Computed values

Compound; Symmetry; Functional; Conventional cell volume (hexagonal axes) [Å³]; Number of atoms in the cell
In2GaAlP4; R3m; DFT-LDA; 535.8; 24